Simulation summary

C13H11Cl2NO4 (P-1); r²SCAN+rVV10; Vzz(N): 2.36 ×10²¹ V/m²; nitrogen electric field gradient (EFG) asymmetry parameter: 0.02; magnitude of CQ(N): 1.17 MHz; maximum nitrogen nuclear quadrupole resonance (NQR) frequency: 0.882 MHz
SrCa2MnBr8 (P2/m); HSE; calculated smallest direct gap: 5.22 eV
NbPSe (Immm); r²SCAN; interband ε2 averaged over 800–2500 nm: 19
Cs4Li2BiSb (P-6m2); r²SCAN+rVV10; hole effective mass in the ab plane: 1.8 m₀; hole effective mass along [001]: 5.3 m₀
AgZnInTe3 (Cm), Pm on Ag's site, in the growth that favours it most; r²SCAN+rVV10 with HSE06 band edges (remark: further charges may be stable); defect formation energy of the +2 charge state for EF at the valence band edge: 1.51 eV; defect formation energy of the +1 charge state for EF at the valence band edge: 2.44 eV; defect formation energy of the 0 charge state for EF at the valence band edge: 3.05 eV
Ga3Zn3Mo (R-3m); PBEsol+DMFT; calculated band gap: 0.00 eV
C16H10FNOS (P-1); r²SCAN+rVV10; bulk modulus B0: 12 GPa
Al0.6875Ga0.3125As0.5625Sb0.4375/In0.0625Al0.9375As on InP(001); HSE06 + SOC; valence-band edge of Al0.6875Ga0.3125As0.5625Sb0.4375 above that of In0.0625Al0.9375As: 0.448 eV; calculated band gap of Al0.6875Ga0.3125As0.5625Sb0.4375: 1.526 eV; calculated band gap of In0.0625Al0.9375As: 1.660 eV
AlDyO3 perovskite, holes; HSE; Seebeck coefficient (1e+18 cm⁻³ doping, 300 K): 667 uV/K; Seebeck coefficient (1e+19 cm⁻³ doping, 300 K): 470 uV/K; Seebeck coefficient (1e+20 cm⁻³ doping, 300 K): 281 uV/K; Seebeck coefficient (1e+21 cm⁻³ doping, 300 K): 139 uV/K
HfAg2Se3 (Cmc2_1); GGA-PBEsol; conduction-band effective mass: 0.54 m₀
BiLa3NSe (P2_1/m); HSE; calculated Eg (with SOC): 0.00 eV
PdRh9Cr2 (P4/mmm); r²SCAN; N(EF): 0.91 per eV per atom
ReFrO4 (I4_1/a); r²SCAN; cell volume per atom: 22.6 Å³ per atom
PtNi14Co (Amm2); r²SCAN; plasma energy: 5.40 eV; root-mean-square Fermi velocity: 3.34 ×10⁵ m/s; ρλ: 7.96 ×10⁻¹⁶ Ω m²; minimum plasma energy ħω_p: 5.07 eV; largest principal plasma frequency: 5.58 eV; best-axis ρλ: 6.97 ×10⁻¹⁶ Ω m²
Ba6PtRu2O12Cl2 (P-3m1); r²SCAN shifted to the HSE06 gap; calculated absorption edge offset above Eg: 0.14 eV; direct absorption onset at α = 10 μm⁻¹: 3.10 eV; direct optical absorption coefficient α at λ = 589 nm: 0.00 per μm; η_max of an ideal 0.5 μm thick solar cell (direct transitions only): 7.7 %
NbOI2 (C2), n-type carriers; r²SCAN + SOC (remark: The undoped crystal's own electrons and holes change the coefficient by 10 μV/K or more up to 10¹⁸ per cm³ at 900 K, and the second set's often at heavier doping and lower temperature too. Those values hang on the gap, and on giving electrons and holes the same relaxation time. r2SCAN usually makes a gap too narrow. HSE06 gives these bands a gap of 1.61 eV); Seebeck coefficient (1e+18 cm⁻³ doping, 900 K): -525 uV/K; Seebeck coefficient (1e+19 cm⁻³ doping, 900 K): -504 uV/K; Seebeck coefficient (1e+20 cm⁻³ doping, 900 K): -311 uV/K; Seebeck coefficient (1e+21 cm⁻³ doping, 900 K): -123 uV/K